formula, symmetry, system, method, result
PdZn5, -, "(010) film, about 12 Å thick, with Mg for the outermost Zn", DFT (PBEsol), mean nearest-neighbour (NN) spacing 2.737 Å; separation of the outermost nuclei along the surface normal 12.56 Å; nearest-neighbor distance between a substituted site and the rest of the film 2.757 Å
PdPtTiY, "F-43m, No. 216", lattice parameters set to YScPtPd values, DFT (r2SCAN), mean nearest-neighbour (NN) spacing 2.939 Å; average Ti-site bond length (8 nearest neighbors) 2.939 Å
Cl2Ni, -, isolated sheet, DFT (PBEsol), mean nearest-neighbour (NN) spacing 2.357 Å; separation of the outermost nuclei along the surface normal 2.579 Å; unit cell dimension a 3.417 Å; average Ni-site bond length (4 nearest neighbors) 2.357 Å
In3O6Sc, "R-3, No. 148", applied [11-20]–[0001] shear of +3.6%, DFT (r2SCAN), mean nearest-neighbour (NN) spacing 2.110 Å; shortest In nearest-neighbour distance 2.121 Å; maximum first-shell In–neighbour separation r_max 2.287 Å